Calculated properties

L12 YPt3 (Pm-3m), -1% biaxial strain in the (001) plane by PET-OMAD-S (machine-learned potential) (remark: without LO-TO splitting) -> highest phonon wavenumber at q = 0 (without LO–TO splitting) 205 cm^-1